First-principles data

Ba₃SrLa₂Te₆ [C2/m, monoclinic] was studied in r²SCAN+rVV10, where its principal EFG component V_zz at the Sr site equals 0.53 ×10²¹ V/m², its strontium electric field gradient (EFG) asymmetry parameter equals 0.23, its modulus of the strontium nuclear quadrupole coupling e²Qq/h equals 3.90 MHz, its highest-frequency Sr NQR line equals 0.648 MHz, its principal EFG component V_zz at the La site equals 0.79 ×10²¹ V/m² and its lanthanum electric field gradient (EFG) asymmetry parameter equals 0.07.
Tl₂CuHgCl₅ [Cmc2₁, orthorhombic] was studied in r²SCAN+rVV10, where its principal EFG component V_zz at the Cu site equals 6.41 ×10²¹ V/m², its copper electric field gradient (EFG) asymmetry parameter equals 0.22, its modulus of the copper nuclear quadrupole coupling e²Qq/h equals 34.1 MHz and its highest-frequency Cu NQR line equals 17.2 MHz.
Within r2SCAN, HfTa₂Ga₄ [I4/mmm, tetragonal] is found to have a principal EFG component V_zz at the Hf site of 18.2 ×10²¹ V/m², a hafnium electric field gradient (EFG) asymmetry parameter of 0.00, a modulus of the hafnium nuclear quadrupole coupling e²Qq/h of 1482 MHz, a highest-frequency Hf NQR line of 318 MHz, a principal EFG component V_zz at the Ta site of -27.2 ×10²¹ V/m² and a tantalum electric field gradient (EFG) asymmetry parameter of 0.00.
Within r2SCAN, CaZnGe [Pnma] is found to have a principal EFG component V_zz at the Ca site of 0.67 ×10²¹ V/m², a calcium electric field gradient (EFG) asymmetry parameter of 0.52, a modulus of the calcium nuclear quadrupole coupling e²Qq/h of 0.658 MHz, a highest-frequency Ca NQR line of 0.137 MHz, a principal EFG component V_zz at the Zn site of 3.30 ×10²¹ V/m² and a zinc electric field gradient (EFG) asymmetry parameter of 0.01.
Within r2SCAN, Y8Ge3PS4 [R-3m] is found to have a principal EFG component V_zz at the Ge site of 0.61 ×10²¹ V/m², a germanium electric field gradient (EFG) asymmetry parameter of 0.32, a modulus of the germanium nuclear quadrupole coupling e²Qq/h of 2.89 MHz, a highest-frequency Ge NQR line of 0.477 MHz, a principal EFG component V_zz at the P site of 1.04 ×10²¹ V/m² and a phosphorus electric field gradient (EFG) asymmetry parameter of 0.00.
CaMg₄Sn₃ [P4/mmm, tetragonal] was studied in r2SCAN, where its principal EFG component V_zz at the Ca site equals 0.40 ×10²¹ V/m², its calcium electric field gradient (EFG) asymmetry parameter equals 0.00, its modulus of the calcium nuclear quadrupole coupling e²Qq/h equals 0.391 MHz, its highest-frequency Ca NQR line equals 0.084 MHz, its principal EFG component V_zz at the Mg site equals 0.11 ×10²¹ V/m² and its magnesium electric field gradient (EFG) asymmetry parameter equals 0.32.
YGe₂ [Cmmm, orthorhombic] was studied in r2SCAN, where its principal EFG component V_zz at the Y site equals -3.34 ×10²¹ V/m² and its yttrium electric field gradient (EFG) asymmetry parameter equals 0.38.
C15 LaOs2 [Fd-3m] was studied in r2SCAN, where its principal EFG component V_zz at the La site equals 0.00 ×10²¹ V/m².
CsRbSe₅ [Cm, monoclinic] was studied in r²SCAN+rVV10, where its principal EFG component V_zz at the Cs site equals -6.35 ×10²¹ V/m², its cesium electric field gradient (EFG) asymmetry parameter equals 0.17, its modulus of the cesium nuclear quadrupole coupling e²Qq/h equals 0.527 MHz, its highest-frequency Cs NQR line equals 0.113 MHz, its principal EFG component V_zz at the Rb site equals -2.56 ×10²¹ V/m² and its rubidium electric field gradient (EFG) asymmetry parameter equals 0.01.
AgBi2IrO6 [R3] was studied in r2SCAN, where its principal EFG component V_zz at the Ag site equals 11.3 ×10²¹ V/m² and its silver electric field gradient (EFG) asymmetry parameter equals 0.00.
Within r2SCAN, Cs₂BaP₂O₇ [P2₁/c, monoclinic] is found to have a principal EFG component V_zz at the Ba site of 4.36 ×10²¹ V/m², a barium electric field gradient (EFG) asymmetry parameter of 0.49, a modulus of the barium nuclear quadrupole coupling e²Qq/h of 24.9 MHz and a highest-frequency Ba NQR line of 13.0 MHz.
Within r²SCAN+rVV10, Nb₂MoS₆ [C2/m, monoclinic] is found to have a principal EFG component V_zz at the Mo site of -10.7 ×10²¹ V/m², a molybdenum electric field gradient (EFG) asymmetry parameter of 0.29, a modulus of the molybdenum nuclear quadrupole coupling e²Qq/h of 5.68 MHz, a highest-frequency Mo NQR line of 1.68 MHz, a principal EFG component V_zz at the Nb site of -6.33 ×10²¹ V/m² and a niobium electric field gradient (EFG) asymmetry parameter of 0.24.
Within r2SCAN, AcNpO5 [Immm] is found to have a principal EFG component V_zz at the Ac site of 38.7 ×10²¹ V/m², an actinium electric field gradient (EFG) asymmetry parameter of 0.86, a principal EFG component V_zz at the Np site of 55.4 ×10²¹ V/m² and a neptunium electric field gradient (EFG) asymmetry parameter of 0.50.
Within r2SCAN, Gd₂Nb₃Ge₄ [Pnma, orthorhombic] is found to have a principal EFG component V_zz at the Gd site of -4.76 ×10²¹ V/m², a gadolinium electric field gradient (EFG) asymmetry parameter of 0.77, a modulus of the gadolinium nuclear quadrupole coupling e²Qq/h of 146 MHz and a highest-frequency Gd NQR line of 79.9 MHz.
BiCuNpO₆ [Cc, monoclinic] was studied in r²SCAN+U, where its principal EFG component V_zz at the Bi site equals 8.34 ×10²¹ V/m², its bismuth electric field gradient (EFG) asymmetry parameter equals 0.64, its modulus of the bismuth nuclear quadrupole coupling e²Qq/h equals 85.1 MHz, its highest-frequency Bi NQR line equals 13.7 MHz, its principal EFG component V_zz at the Cu site equals -17.6 ×10²¹ V/m² and its copper electric field gradient (EFG) asymmetry parameter equals 0.05.
Within r²SCAN+rVV10, Ba2Sr2Bi2S [I4/mmm] is found to have a principal EFG component V_zz at the S site of 3.26 ×10²¹ V/m², a sulfur electric field gradient (EFG) asymmetry parameter of 0.00, a modulus of the sulfur nuclear quadrupole coupling e²Qq/h of 5.47 MHz and a highest-frequency S NQR line of 2.74 MHz.